DFT results

V2SeTe3 [P3m1]
functional: rev-vdW-DF2
remark: another spin order may be lower
total spin moment: 1.71 μB/formula unit

IrTl2AsO8 [Cmmm]
functional: LAK
remark: another spin order may be lower
magnetic moment per formula unit: 1.97 μB

YRhAl [Pnma]
functional: PBE
net magnetic moment: 0.00 μB per formula unit

Li3La8CuNb4O24 [P-1]
functional: r²SCAN
magnetic moment: 0.00 μB/formula unit

calcium iodate [P21]
functional: r2SCAN+rVV10
net magnetic moment per formula unit: 0.00 μB

UGa3 [Pm-3m]
functional: HSE06
magnetic moment: 0.00 μB/formula unit

LiTi2Pt3As3 [Cm]
functional: r²SCAN
magnetic moment: 0.00 μB/formula unit

sodium trihydrogen selenite [P21/c]
functional: r2SCAN+rVV10
total magnetic moment per formula unit: 0.00 μB

BaRh2SiS6 [P-1]
functional: HSE06
magnetic moment: 0.00 μB per formula unit

Ag2HgSnSe4 [I-4]
functional: optB86b-vdW
net magnetic moment: 0.00 μB per formula unit

Ag3UI2F6 [C2/m]
functional: r2SCAN+U
net magnetic moment: 1.00 μB/formula unit

chromium disilicide [Fm-3m]
functional: WC
remark: another spin order may be lower
magnetic moment: 2.29 μB per formula unit

Ca2NiAs2O8 [C2/m]
functional: PBE+U
net moment: 0.00 μB per formula unit

Ca6CrSO7 [F-43m]
functional: PBEsol
remark: another spin order may be lower
net magnetic moment: 2.00 μB per formula unit

Zn3Sb2As2O6F6 [Fmm2]
functional: r2SCAN+rVV10
total magnetic moment: 0.00 μB per formula unit

Sm2Bi4O9 [Ibam]
functional: r²SCAN
remark: 4f moments left out
total magnetic moment: 0.00 μB per formula unit